HSE06 run on YHSe (P-6m2, #187) finished: calculated band gap = 2.30 eV
HSE06 run on GaPbTlF6 (P312, #149) finished: calculated band gap = 5.46 eV
HSE06 run on Tm2DyNa3S6 (C2/m, #12) (remark: 4f levels left out) finished: calculated band gap = 3.25 eV
HSE06 run on TiInAgCu2Se4 (P-42m, #111) finished: calculated band gap = 2.00 eV
r²SCAN+SOC run on SnAg2Cl6 (R-3, #148) finished: calculated band gap = 2.19 eV
HSE06 run on C9H16DyNaO9 (P-1, #2) (remark: 4f levels left out) finished: calculated band gap = 6.52 eV
r²SCAN+rVV10 run on C6H4O2NI (P21, #4) finished: calculated band gap = 2.34 eV
r2SCAN run on Al4Rh2LaSr (Amm2, #38) finished: calculated band gap = 0.00 eV
G₀W₀@HSE06 run on BaHgS2 (Pmc21), on the r2SCAN+rVV10 structure finished: calculated band gap = 2.43 eV
LDA run on RbCO2 (Pbam, #55) finished: calculated band gap = 2.86 eV
HSE06 run on Ni2Rh4Ti2B (I4/mmm, #139) finished: calculated band gap = 0.00 eV
HSE06 run on C10H18O6 (P21/c) finished: calculated band gap = 6.73 eV
r²SCAN+rVV10 run on TaSe2 (R-3m, #166), under +2.25% shear between [1-100] and [11-20] finished: calculated band gap = 0.00 eV; vs measured: unstrained TaSe2 (2H, P63/mmc): band gap 0 eV (a metal, no gap)
LDA run on Pu2Rh2In (P4/mbm), +2.4% uniaxial strain along [100] finished: calculated band gap = 0.00 eV
r²SCAN+rVV10 run on C3H6BiN9O (P21/c, #14) finished: calculated band gap = 3.00 eV
HSE06 run on In2Sr6O (Fm-3m, #225), +0.5% uniaxial deformation along [111] finished: calculated band gap = 0.00 eV
HSE12s run on (110) Cu3Ag2F8 surface (C2/m, #12), 15.3 Å thin film (remark: doubtful: the cells may differ in a second way, such as a distortion that only some of them made, so their differences needn't come from the stated change) finished: calculated band gap = 4.19 eV
HSE06 run on CrCa2H6 (Fm-3m, #225) finished: calculated band gap = 0.64 eV
AK13 run on PbBeNa2P2 (P3m1, #156) finished: calculated band gap = 1.33 eV
HSE06 run on U6CN5 (C2/m, #12) finished: calculated band gap = 0.00 eV
HSE06 run on CaLiAl (P-62m), on the lattice of CaMgAl finished: calculated band gap = 0.00 eV
DD-r²SCANH run on hexagonal delafossite CuScO2, +2% strain along [0001], no Poisson relaxation finished: calculated band gap = 4.12 eV; vs measured: unstrained CuScO2 (phase not stated): optical gap 3.3 eV
r²SCAN+rVV10 run on CrBaSe2 (P4/nmm, #129) finished: calculated band gap = 0.00 eV
LDA run on (001) pyrite-type PbO2 surface, 5.4 Å thin film finished: calculated band gap = 0.59 eV; vs measured: bulk PbO2 (β, P42/mnm): optical gap 1.7 eV